Simulation summary

Task: estimate the hybrid DFT (HSE06) result for EuCrO2 (P4/mmm).
Answer: conventional cell volume 54.00 Å³ and number of formula units Z 1

Task: estimate the DFT (r2SCAN) result for Na2CaPbBr6 (R3).
Answer: cell volume (hexagonal axes) 968.5 Å³ and number of formula units Z 3